Simulation summary

crystal	space group	system	method	remark	result
Bi3GaO6	Cmc2_1, #36	valence-band holes	HSE06 with spin–orbit coupling	-	Seebeck coefficient (1e+18 cm⁻³ doping, 900 K) 839 μV/K; Seebeck coefficient (1e+19 cm⁻³ doping, 900 K) 640 μV/K; Seebeck coefficient (1e+20 cm⁻³ doping, 900 K) 442 μV/K; Seebeck coefficient (1e+21 cm⁻³ doping, 900 K) 248 μV/K
ordered Ga0.6In0.4P0.8Sb0.2	Imm2, #44	on the lattice of Ga3In2As4Sb	PET-MAD-S 1.6 (machine-learned potential)	-	lowest q = 0 optical phonon frequency ν_opt (minus sign if imaginary) 49.20 cm⁻¹
LaY2NpO8	P2/m, #10	-	r2SCAN with spin–orbit coupling	-	hole-band spin splitting 0.00 meV; spin-splitting parameter α of the valence band 0.00 eV Å; spin splitting ΔCB 0.00 meV; conduction-band spin-splitting coefficient α 0.00 eV Å
Li2Cu5Si4O14	P-1	-	r2SCAN+U	-	antiferromagnetic ordering temperature 20 K; mean-field transition temperature TMF 38 K; Weiss temperature -15 K; energy span of the magnon dispersion 25 meV; max. magnon speed 5.6 km/s; velocity of the slowest spin waves 1.3 km/s
C14 Laves phase ScTc2	P6_3/mmc, #194	-	DFT (r2SCAN)	-	11 component of the elastic stiffness tensor in Voigt notation 248 GPa; 12 component of the elastic stiffness tensor in Voigt notation 200 GPa; 13 component of the elastic stiffness tensor in Voigt notation 155 GPa; 33 component of the elastic stiffness tensor in Voigt notation 291 GPa; 44 component of the elastic stiffness tensor in Voigt notation 31.8 GPa
Sc3Pt3Al2	P6_3/mcm, #193	-	DFT (r2SCAN)	-	small-sphere absorption in water over the 400–700 nm range 18 μm²/μm³; small-sphere absorption in water over the 700–1350 nm range 6.2 μm²/μm³
K2SeSO8	P1	-	DFT (r2SCAN)	-	atomic volume 16 Å^3/atom
Zn2VO3(PO4)	Cm	-	DFT (r2SCAN)	-	bulk elastic modulus 121 GPa
NaCl-type SnSe	-	started as rocksalt	DFT (LDA)	doubtful: it includes the strain energy of another functional's geometry	total energy with respect to the Cmcm structure -10.29 meV per atom
ordered Hg0.25Zn0.75Te	Pmn2_1, #31	S incorporated on the Te sublattice (STe) (site 1 of 3), 1 in 16	hybrid DFT (HSE06)	-	theoretical width of the largest electronic gap close to EF 1.536 eV; theoretical HOMO-LUMO energy gap ΔEHL 1.536 eV
BeTe(110)/AgInS2(110) heterojunction	-	-	hybrid DFT (HSE06)	not checked against measurements	hole barrier from the film into the substrate 0.92 eV; electron barrier from the substrate into the film 1.85 eV
Ba5Mo2O10	Cc, #9	-	r2SCAN+U and PBEsol+U	-	ωLO,max 777 cm⁻¹
MgTiTeO6	P-31c	at 600 K	DFT (r2SCAN)	-	lattice thermal conductivity κL of an individual 100 nm crystallite along the a axis 3.3 W/m-K; κL along b in a single 100 nm grain 3.3 W/m-K; intragranular κ_lat along the c axis (grain size 100 nm) 2.2 W/m-K
Nowotny–Juza LiZnN	-	valence-band holes	HSE06 with spin–orbit coupling	-	Seebeck coefficient (1e+18 cm⁻³ doping, 300 K) 610 μV/K; Seebeck coefficient (1e+19 cm⁻³ doping, 300 K) 412 μV/K; Seebeck coefficient (1e+20 cm⁻³ doping, 300 K) 220 μV/K; Seebeck coefficient (1e+21 cm⁻³ doping, 300 K) 71 μV/K
YTiRuAg	P4mm	-	PET-MAD-S 1.6 (machine-learned potential)	-	lowest q = 0 optical phonon frequency ν_opt (minus sign if imaginary) 85.65 cm⁻¹
BiTeSe3	P21/m	at 1 GPa	DFT (PBEsol)	-	density of electronic states g(E) within roughly 0.2 eV on either side of the Fermi level 0.348 states/eV per atom
LiZn2ScS4	P3m1	-	r2SCAN+rVV10	-	shear elastic modulus 35 GPa; E 90 GPa
Ba6Sr2Pt	Fm-3m, #225	-	DFT (r2SCAN)	-	ωp 1.99 eV; root-mean-square Fermi velocity 3.32 ×10⁵ m/s; ρλ 43.7 ×10⁻¹⁶ Ω m²; transport spin polarization Pt -12 %
KVBr2F4	C2/m, #12	-	r2SCAN+rVV10	-	valence-band separation Ev1 − Ev2 0.27 eV
NaAg2TcF8	P2/m, #10	-	r2SCAN+rVV10	-	average Bader charge of Na 0.91 e; average Bader charge of Ag 1.05 e; average Bader charge of Tc 2.42 e; average Bader charge of F -0.68 e
Cs3Nd2ScTe6	C2/m, #12	-	r2SCAN+rVV10	-	hole effective mass along [100] 0.37 m0; mh* along b 0.40 m0; effective hole mass along the ab-plane normal 2.8 m0
ordered VSe0.5S1.5	Pm, #6	-	r2SCAN+rVV10	-	electric field gradient (EFG) Vzz at selenium nuclei 10.8 ×10²¹ V/m²; asymmetry parameter of the electric field gradient at Se 0.91
ordered In0.4Al0.6As0.2Sb0.8	Cm, #8	on the lattice of Ga2Al3AsSb4	TPSSh	-	theoretical Eg 1.5 eV
CoZn6	Cmmm, #65	-	DFT (r2SCAN)	-	average Bader charge of Co -0.29 e; average Bader charge of Zn 0.05 e
Mn22SiC6	Fm-3m	-	DFT (r2SCAN)	-	electric field gradient (EFG) Vzz at silicon nuclei 0.46 ×10²¹ V/m²; asymmetry parameter of the electric field gradient at Si 0.00; electric field gradient (EFG) Vzz at carbon nuclei 0.76 ×10²¹ V/m²; asymmetry parameter of the electric field gradient at C 0.48
delafossite AgAlO2	R-3m, #166	+1.5% biaxial strain in the (10-10) plane, other dimensions held	hybrid DFT (HSE06)	-	theoretical smallest direct gap 4.191 eV
Ta3V3B4	Amm2	-	DFT (r2SCAN)	-	atomic volume 11 Å^3/atom
PdSiP2	Ima2, #46	on the lattice of NiSiP2	DFT (PBEsol)	-	theoretical Eg 0.0 eV
NdCd	Pm-3m	-	DFT (r2SCAN)	-	shear elastic modulus 20.3 GPa; E 53.8 GPa; Poisson coefficient 0.33; crystal density 7.52 g/cm^3; B 52.1 GPa; universal anisotropy 1.8
I41/amd Sn(101) on P63/mmc YSF(0001)	-	-	r2SCAN+rVV10	this method failed a lab check: work of separation	work of separation 0.290 J/m2
AgCu2GaS4	I-42m, #121	-	DFT (r2SCAN)	-	a 5.442 Å; c-axis lattice parameter 10.39 Å; crystal density 4.670 g/cm^3; average nearest-neighbour interatomic distance 2.298 Å
CePd2Ga	Pnma, #62	-	DFT (r2SCAN)	-	electric field gradient (EFG) Vzz at palladium nuclei -8.33 ×10²¹ V/m²; asymmetry parameter of the electric field gradient at Pd 0.85; Pd NQCC (absolute value) 133 MHz; highest nuclear quadrupole resonance frequency of palladium 36.0 MHz; electric field gradient (EFG) Vzz at gallium nuclei 5.68 ×10²¹ V/m²; asymmetry parameter of the electric field gradient at Ga 0.08